DFT results

| Crystal | Space group | Functional | Result |
|---|---|---|---|
| tetragonal Rh2Y3 | I4/mcm | DFT (r2SCAN) | unit cell volume (Z = 28) 3189 Å³; volume per atom 22.78 Å³ |
| AgGaO2 | Pna21 | hybrid DFT (HSE06) | unit cell volume 221.0 Å³; number of atoms in the cell 16; volume per atom 13.81 Å³ |
| cubic BiPtBa | P2_13 | DFT (PBEsol) | unit cell volume 376.6 Å³; number of formula units Z 4; volume per atom 31.38 Å³ |
| AlB2-type titanium diboride | P6/mmm | r2SCAN+rVV10 | unit cell volume 25.44 Å³; number of atoms in the cell 3 |
| monoclinic lithium potassium tungstate | Cc | DFT (r2SCAN) | unit cell volume 469.8 Å³; number of formula units Z 4 |
| monoclinic Yb3NaK2S6 | C2/m | SevenNet-l3i5 (machine-learned potential) | unit cell volume (Z = 2) 626.7 Å³; volume per atom 26.11 Å³ |
| monoclinic Sb2Se2Te | C2/m | rev-vdW-DF2 | unit cell volume (Z = 2) 288.1 Å³ |
| trigonal Ca2SrBaSi2O8 | P-3 | DFT (r2SCAN) | unit cell volume (14 atoms) 208.2 Å³ |
| KB4N4 | R3m | r2SCAN+rVV10 | unit cell volume (hexagonal axes) 482.0 Å³; number of formula units Z 3 |
| trigonal NbTaHfN3 | P3m1 | MS2 | unit cell volume (Z = 1) 65.64 Å³ |
| orthorhombic AlNiCoTi | Pmmm | DFT (PBE) | unit cell volume 50.41 Å³; number of formula units Z 1 |
| trigonal Ga3PAs2 | P3m1 | MS2 | unit cell volume 133.2 Å³; number of atoms in the cell 6 |
| LaY2ScAs4 | P2/m | r2SCAN+rVV10 | unit cell volume (Z = 1) 198.0 Å³ |
| half-Heusler IrTiSb | - | DFT (PBEsol) | unit cell volume 227.6 Å³; number of formula units Z 4 |
| hexagonal MnZnNa2O4 | P-6m2 | SevenNet-l3i5 (machine-learned potential) | unit cell volume 106.6 Å³; number of atoms in the cell 8 |
| orthorhombic CuSrAs2 | Cmcm | DFT (r2SCAN) | unit cell volume 338.7 Å³; number of formula units Z 4 |